First-principles data

K4ZnSb2 (space group R-3m), -2% biaxial strain in the (10-10) plane by r2SCAN meta-GGA -> computed band gap E_g 1.34 eV
PtSnO4 (space group Cmmm) by HSE06 hybrid DFT -> computed band gap E_g 1.44 eV
ScVO2Br2 (space group Pmm2) by r2SCAN+U+rVV10 -> computed band gap E_g 1.26 eV
ZnMoO2 (space group R-3m) by HSE06 hybrid DFT -> computed band gap E_g 0.00 eV
AgGaBr2I2 (space group P1) by r2SCAN meta-GGA -> computed band gap E_g 2.99 eV
ordered Y2Se1.5S1.5 (space group Pmc21) by HSE06 hybrid DFT -> computed band gap E_g 1.42 eV
C13H12N4O7 (space group P-1) by HSE06 hybrid DFT -> computed band gap E_g 2.85 eV
BiTiBO5 (space group C2/c) by HSE06 hybrid DFT -> computed band gap E_g 3.23 eV
selenium (Se) (space group C2221) by BEEF-vdW (remark: doubtful: it relaxed to a cell whose proportions differ from the given one's by over 8%) -> computed band gap E_g 1.29 eV; vs measured: Se (hexagonal, P3121): band gap = 1.74 eV (300 K)
Ag12CuAu (space group Cmmm), -1% uniaxial strain along [100] by DFT (PBEsol) -> computed band gap E_g 0.00 eV
C48H20I4 (space group P-1) by HSE06+D3(BJ) -> computed band gap E_g 2.71 eV
Fe5Co6Ga (space group Immm) by r2SCAN meta-GGA -> computed band gap E_g 0.00 eV